tetragonal TiAl(110) on top of orthorhombic Sr2Ta2O7(010) | r2SCAN+rVV10 with HSE06 band edges (remark: this method failed a lab check: a barrier's change between two metals on one substrate) | n-type barrier height -0.00846 eV | p-type barrier height 4.37 eV
hexagonal Pt2Ge(10-10) on top of tetragonal TeO2(101) | r2SCAN+rVV10 with HSE06 band edges (remark: this method failed a lab check: a barrier's change between two metals on one substrate) | n-type barrier height 1.94 eV | p-type barrier height 2.19 eV
Zn(10-10) contact to 1L-ZrSe2 | r2SCAN+rVV10 with HSE06 band edges (remark: this method failed a lab check: a barrier's change between two contacts, against spectra) | n-type barrier height 0.264 eV | p-type barrier height 0.778 eV
O-terminated diamond(111) with a NiGe overlayer | r2SCAN with HSE06 band edges (remark: this method failed its lab check) | n-type barrier height 3.88 eV | p-type barrier height 1.42 eV
Fm-3m ScS(100) on I-42d SiO2(100) | r2SCAN+rVV10 with HSE06 band edges (remark: this method failed a lab check: a barrier's change between two metals on one substrate) | n-type barrier height 3.30 eV | p-type barrier height 4.53 eV
I4/mmm Pt2Si(112) on Pnma CaZrO3(100) | r2SCAN+rVV10 with HSE06 band edges (remark: this method failed a lab check: a barrier's change between two metals on one substrate) | n-type barrier height 1.73 eV | p-type barrier height 3.90 eV
L10 NbIr(100) on top of hexagonal MoTe2(0001) | r2SCAN+rVV10 with HSE06 band edges (remark: this method failed a lab check: a barrier's change between two metals on one substrate) | n-type barrier height 0.333 eV | p-type barrier height 0.876 eV
trigonal PtSe2(0001) on top of trigonal La2O2Se(01-11) | r2SCAN+rVV10 with HSE06 band edges (remark: this method failed a lab check: a barrier's change between two metals on one substrate) | n-type barrier height 2.54 eV | p-type barrier height 0.720 eV
Pnma SrRuO3(010) on Pnma CaSnO3(010) | r2SCAN+rVV10 with HSE06 band edges (remark: this method failed a lab check: a barrier's change between two metals on one substrate) | n-type barrier height 1.40 eV | p-type barrier height 2.81 eV
P42/mnm RuO2(101) on I-43m Li3NbO4(110) | r2SCAN+rVV10 with HSE06 band edges (remark: this method failed a lab check: a barrier's change between two metals on one substrate) | n-type barrier height 2.96 eV | p-type barrier height 2.53 eV
c-BN(110) with a Hf overlayer | r2SCAN with HSE06 band edges (remark: this method failed its lab check) | n-type barrier height 3.89 eV | p-type barrier height 1.89 eV
Rh(111) in contact with InTaO4(010) | r2SCAN+rVV10 with HSE06 band edges | n-type barrier height 2.05 eV
AlN(10-10) with a Pd5B2 overlayer | r2SCAN with HSE06 band edges (remark: this method failed its lab check) | n-type barrier height 2.91 eV | p-type barrier height 2.70 eV
Im-3m Li(110) on P4/nmm ThOTe(001) | r2SCAN+rVV10 with HSE06 band edges (remark: this method failed a lab check: a barrier's change between two metals on one substrate) | n-type barrier height -0.39 eV | p-type barrier height 0.93 eV
P63/mmc Cd(0001) on Fm-3m CaF2(111) | r2SCAN+rVV10 with HSE06 band edges (remark: this method failed a lab check: a barrier's change between two metals on one substrate) | n-type barrier height 3.27 eV | p-type barrier height 6.23 eV
Si(001) with a NiSi overlayer, with Sb segregated at the interface | r2SCAN with HSE06 band edges (remark: this method failed its lab check) | n-type barrier height 0.44 eV | p-type barrier height 0.67 eV
Pd(111) on HfO2(100) (polar orthorhombic hafnia structure) | r2SCAN+rVV10 with HSE06 band edges | n-type barrier height 2.44 eV
Mo(110) in contact with NaTaO3(001) | r2SCAN+rVV10 with HSE06 band edges | n-type barrier height 0.173 eV
Pm-3m ScPt3(110) on Fm-3m CrN(100) | r2SCAN+rVV10 with HSE06 band edges (remark: this method failed a lab check: a barrier's change between two metals on one substrate) | n-type barrier height 0.37 eV | p-type barrier height 1.25 eV
Ir(111) contact to 1L-phosphorene | r2SCAN+rVV10 with HSE06 band edges (remark: the sheet didn't stay whole; this method failed a lab check: a barrier's change between two contacts, against spectra) | n-type barrier height 0.372 eV | p-type barrier height 1.14 eV
CaCu5-type ThIr5(10-10) on top of tetragonal Si3Ge(210) [diamond structure (310)] | r2SCAN+rVV10 with HSE06 band edges (remark: this method failed a lab check: a barrier's change between two metals on one substrate) | n-type barrier height 0.52 eV | p-type barrier height 0.31 eV
Ni(001) in contact with tetragonal zirconia-type HfO2(101) | r2SCAN+rVV10 with HSE06 band edges | n-type barrier height 2.45 eV [lab value: Ni on HfO2: Schottky barrier for electrons 3.4 eV (ALD film on (100) Si, internal photoemission)]
CdSe(10-10) with an Os overlayer | r2SCAN with HSE06 band edges (remark: this method failed a lab check: a barrier's change between two contacts on one III–V crystal; this method failed a lab check: a barrier's change between two nitrides or other such compounds on Si or Ge) | n-type barrier height -0.45 eV | p-type barrier height 1.87 eV
InP(110) with an Al overlayer | r2SCAN with HSE06 band edges (remark: this method failed a lab check: a barrier's change between two contacts on one III–V crystal; this method failed a lab check: a barrier's change between two nitrides or other such compounds on Si or Ge) | n-type barrier height 0.26 eV | p-type barrier height 1.08 eV [lab value: Al on InP: Schottky barrier for electrons 0.5 eV (300 K, n-type; average where reported values spread), Schottky barrier for holes 1.12 eV ((100) face, 300 K, p-type, chemically etched surface, C-V)]